DFT-r2SCAN run on Sn7Si5 [Cm] finished: conventional cell volume = 739.5 Å³, number of atoms in the cell = 24
rev-vdW-DF2 run on GaAlPBi [Pmm2] finished: unit cell volume (Z = 1) = 105.8 Å³
SG4 run on Hg3Mg3Se4Te2 [P3m1] finished: cell volume (12 atoms) = 354.3 Å³
r2SCAN+rVV10 run on WKO2N [Pbcm] finished: conventional cell volume (20 atoms) = 336.4 Å³
OFR2 run on NaO [P-6m2] finished: unit cell volume (4 atoms) = 49.50 Å³
Stillinger-Weber (force field) run on wurtzite ZnS [P6_3mc] finished: unit cell volume (Z = 2) = 78.99 Å³, volume per atom = 19.75 Å³
HISS run on Al3NiAg2Mo2 [P4mm] (remark: doubtful) finished: cell volume = 121.8 Å³, number of formula units Z = 1
MACE-MPA-0 (machine-learned potential) run on ZnSr2SbP [Ima2] finished: conventional cell volume = 580.8 Å³, number of formula units Z = 4, volume per atom = 29.04 Å³
DFT-r2SCAN run on VTcBC [Cmcm] finished: volume of the unit cell (16 atoms) = 151.5 Å³
DFT-r2SCAN run on Sn2Si3CGe4 [Cm] finished: unit-cell volume = 423.5 Å³, number of atoms in the cell = 20
DFT-r2SCAN run on W2Na2O7 [Pmma] finished: conventional cell volume = 550.0 Å³, number of atoms in the cell = 44
DFT-PBE run on TaPb2AlO6 [Pmm2] finished: unit-cell volume (10 atoms) = 125.7 Å³
DFT-r2SCAN run on CsAuSe2O8 [C2/m] finished: cell volume (24 atoms) = 410.2 Å³
DFT-r2SCAN run on HfNb4 [R-3m] finished: volume of the conventional unit cell (hexagonal axes, 15 atoms) = 281.1 Å³
PET-OMAD-S (machine-learned potential) run on Al2CuAg [P2/m] finished: cell volume V (Z = 1) = 58.94 Å³
RPBE run on CdMgSSe [P3m1] finished: cell volume V = 111.4 Å³, number of formula units Z = 1
MACE-MPA-0 (machine-learned potential) run on Mg4Zn3O7 [R-3m] finished: volume of the conventional unit cell (hexagonal axes) = 414.6 Å³, number of atoms in the cell = 42, volume per atom = 9.871 Å³
r2SCAN+D4 run on Sr4TeSe3 [R-3m] finished: unit cell volume (hexagonal axes) = 772.4 Å³, number of atoms in the cell = 24, volume per atom = 32.19 Å³
PET-OMAD-S (machine-learned potential) run on NiAs-type CuSn [P6_3/mmc] finished: cell volume (4 atoms) = 72.98 Å³
LAK run on perovskite AlTi3C finished: unit-cell volume = 74.14 Å³, number of formula units Z = 1
DFT-r2SCAN run on Rh2GdB2C [I4/mmm] finished: unit-cell volume (12 atoms) = 148.3 Å³
DFT-r2SCAN run on Cu3GeO5 [P2/m] finished: cell volume V = 368.3 Å³, number of formula units Z = 4
r2SCAN+D3(BJ)-ATM run on PdLiRbF6 [P312] finished: cell volume = 143.6 Å³, number of formula units Z = 1, volume per atom = 15.96 Å³
DFT-PBE run on TiSiO4 [I-4] finished: unit-cell volume (12 atoms) = 251.2 Å³
DFT-PBEsol run on PtHf6Te2 [P-62m] finished: volume of the unit cell (9 atoms) = 184.9 Å³
DFT-r2SCAN run on Sn5MgTe6 [C2/m] finished: unit cell volume (Z = 2) = 755.2 Å³, volume per atom = 31.47 Å³
DFT-r2SCAN run on ScPdCuAu [I-4m2] finished: unit cell volume = 125.9 Å³, number of formula units Z = 2
DFT-HSE06 run on Ga4Si [I4/m] finished: unit cell volume (Z = 2) = 177.5 Å³, volume per atom = 17.75 Å³
DFT-r2SCAN run on In4Ni7 [P6_3/mmc] finished: unit cell volume (Z = 2) = 310.6 Å³, volume per atom = 14.12 Å³
vdW-DF-cx run on Ga2TeS [P3m1] finished: volume of the conventional unit cell = 123.6 Å³, number of atoms in the cell = 4
PET-OMAD-S (machine-learned potential) run on Zr2BAs [Cmcm] finished: volume of the conventional unit cell = 259.7 Å³, number of atoms in the cell = 16
DFT (LDA) run on ZrSrO3 [Pmc2_1] finished: volume of the unit cell = 133.8 Å³, number of formula units Z = 2